Formula; Space group; Theory; Result
GeSb2Te4(0001)/Si(111) junction, fit 2; -; r²SCAN+rVV10; d_min (film–substrate) 2.63 Å
CoOsS4; P21/c; time-dependent r²SCAN; energy loss at the strongest EEL peak by time-dependent density functional theory 24.8 eV